{"compound": "Ga3P2Bi", "space_group": "P3m1", "method": "PET-OMAD-S (machine-learned potential)", "cell volume V (Z = 1) [Å³]": 140.6}
{"compound": "ZrTiNi2Ge2", "space_group": "P-4m2", "method": "HSE06", "cell volume V [Å³]": 94.09, "number of formula units Z": 1}
{"compound": "Ge3Sn", "space_group": "P-4m2", "method": "PET-OMAD-S (machine-learned potential)", "unit-cell volume [Å³]": 102.5, "number of atoms in the cell": 4, "volume per atom [Å³]": 25.63}
{"compound": "Ba4AsBr5", "space_group": "Immm", "method": "r²SCAN", "unit cell volume (Z = 2) [Å³]": 811.3}
{"compound": "NbMnGe", "space_group": "P-62m", "method": "r²SCAN", "unit cell volume [Å³]": 138.5, "number of formula units Z": 3}
{"compound": "NiAlGe", "space_group": "P4/nmm", "method": "r²SCAN", "volume of the conventional unit cell [Å³]": 85.68, "number of atoms in the cell": 6}
{"compound": "MgPdAl", "space_group": "Pnma", "method": "r²SCAN", "cell volume V (12 atoms) [Å³]": 200.2, "volume per atom [Å³]": 16.68}
{"compound": "CrPd9Sb2", "space_group": "P4/mmm", "method": "r²SCAN", "volume of the conventional unit cell (12 atoms) [Å³]": 189.2}
{"compound": "Sr8Cu8BrF31", "space_group": "Cm", "method": "r²SCANh", "volume of the conventional unit cell [Å³]": 1380, "number of atoms in the cell": 96, "volume per atom [Å³]": 14.38}
{"compound": "RuNiPtAl", "space_group": "F-43m", "method": "MACE-MPA-0 (machine-learned potential)", "volume of the conventional unit cell [Å³]": 219.8, "number of formula units Z": 4, "volume per atom [Å³]": 13.74}
{"compound": "LaSbAl2O6", "space_group": "R32", "method": "SevenNet-0+D3(BJ) (machine-learned potential)", "unit cell volume (hexagonal axes, 30 atoms) [Å³]": 320.9, "volume per atom [Å³]": 10.70}
{"compound": "Na4SnSe4", "space_group": "P-42_1c", "method": "LDA", "conventional cell volume [Å³]": 457.5, "number of formula units Z": 2}
{"compound": "Li4RaBi2", "space_group": "R-3m", "method": "r²SCAN+rVV10", "volume of the unit cell (hexagonal axes) [Å³]": 562.8, "number of formula units Z": 3}
{"compound": "Y4Ag4Se3STe4", "space_group": "Pm", "method": "PBEsol", "conventional cell volume [Å³]": 411.8, "number of atoms in the cell": 16}
{"compound": "W3NbC4", "space_group": "P-6m2", "method": "PET-OMat-S (machine-learned potential)", "cell volume (Z = 1) [Å³]": 86.78}
{"compound": "K4CdBi2", "space_group": "R-3m", "method": "r²SCAN", "conventional cell volume (hexagonal axes) [Å³]": 989.0, "number of formula units Z": 3}
{"compound": "CsCl-type ScAu", "method": "vdW-DF-cx", "unit-cell volume (2 atoms) [Å³]": 37.90}
{"compound": "Zr4N2O5", "space_group": "I4cm", "method": "HISS", "unit cell volume (88 atoms) [Å³]": 1034}
{"compound": "Ca2Ni6As5", "space_group": "C2/m", "method": "r²SCAN", "unit-cell volume (26 atoms) [Å³]": 399.9, "volume per atom [Å³]": 15.38}
{"compound": "C2H12B2N2", "space_group": "P2_1/c", "method": "r²SCAN+D4+SOC", "unit cell volume (36 atoms) [Å³]": 260.2, "volume per atom [Å³]": 7.228}
{"compound": "Ti2MoP2", "space_group": "P4/mbm", "method": "r²SCAN-L", "unit-cell volume (Z = 2) [Å³]": 142.3, "volume per atom [Å³]": 14.23}
{"compound": "Mg2Zr2Al", "space_group": "I4/mmm", "method": "OFR2", "conventional cell volume (Z = 2) [Å³]": 206.6, "volume per atom [Å³]": 20.66}
{"compound": "wakefieldite (yttrium orthovanadate)", "method": "PET-OMat-S+D3(BJ) (machine-learned potential)", "unit-cell volume (Z = 4) [Å³]": 324.0, "volume per atom [Å³]": 13.50}
{"compound": "Rh3In", "space_group": "Pmmn", "method": "PET-OMAD-S (machine-learned potential)", "conventional cell volume [Å³]": 118.9, "number of formula units Z": 2}
{"compound": "rock-salt titanium monocarbide", "method": "LDA", "unit cell volume (Z = 4) [Å³]": 77.36}
{"compound": "PSeCl", "space_group": "P21/m", "method": "LDA", "volume of the conventional unit cell [Å³]": 128.3, "number of formula units Z": 2}
{"compound": "PtCuNi", "space_group": "F-43m", "method": "MACE-MPA-0 (machine-learned potential)", "unit cell volume [Å³]": 179.5, "number of formula units Z": 4, "volume per atom [Å³]": 14.96}
{"compound": "WTiSi2", "space_group": "P2_1/m", "method": "HSE12s", "volume of the conventional unit cell [Å³]": 113.6, "number of atoms in the cell": 8}
{"compound": "LiMgHg", "space_group": "I4mm", "method": "r²SCAN", "volume of the conventional unit cell [Å³]": 113.2, "number of atoms in the cell": 6}
{"compound": "CuBSSe", "space_group": "Cc", "method": "HSE06", "unit-cell volume [Å³]": 247.8, "number of atoms in the cell": 16}
{"compound": "InOCl", "space_group": "Pmmn", "method": "vdW-DF-cx", "unit-cell volume [Å³]": 120.5, "number of formula units Z": 2, "volume per atom [Å³]": 20.08}
{"compound": "Ni6CdSb", "space_group": "Fm-3m", "method": "r²SCAN", "unit cell volume [Å³]": 400.3, "number of formula units Z": 4}